[r2SCAN] Ba₆Os₂ON₆ (R3̄, no. 148): total spin moment = 2.00 μB per formula unit
[r2SCAN] BaGeAs₂ (I4̄2d, no. 122): total spin moment = 0.00 μB per formula unit
[PBEsol] CePt (Cmcm, no. 63): total spin moment = 0.38 μB per formula unit
[MS0] CoPt (P-3m1) (remark: other calculations of this phase find no net moment): total spin moment = 2.23 μB per formula unit
[r²SCAN+rVV10] SiPSe (P2₁/c, no. 14): total spin moment = 0.00 μB per formula unit
[r2SCAN] Mn₄FeGaO₇ (P6₃/mmc, no. 194): total spin moment = 0.00 μB per formula unit
[r2SCAN] YNiRuSi2 (I-4m2): total spin moment = 0.00 μB per formula unit
[r²SCAN+rVV10] (NO2)MoOF5 (Cm): total spin moment = 0.00 μB per formula unit
[HSEsol] CaAg₈Mg₁₅Ga₈Te₃₂ (I4̄, no. 82): total spin moment = 0.00 μB per formula unit
[PBE] SmTl (I4₁/amd, no. 141) (remark: 4f moments left out): total spin moment = 0.00 μB per formula unit
[r²SCAN+rVV10] CsLiCr₂As₂ (P4/nmm, no. 129): total spin moment = 0.00 μB per formula unit
[r2SCAN] EuSeO3 (P-1): total spin moment = 7.0 μB per formula unit
[r2SCAN] FeCo2Sn4 (I4/mmm) (remark: another spin order may be lower): total spin moment = 2.92 μB per formula unit
[r2SCAN] Y₅UN₆ (C2/m, no. 12) (remark: the magnetic order is undecided): total spin moment = 1.04 μB per formula unit
[r2SCAN] La₂Cu₂Pb (P4/mbm, no. 127): total spin moment = 0.00 μB per formula unit
[PBE] SrPt₂Si₂ (I4/mmm, no. 139): total spin moment = 0.00 μB per formula unit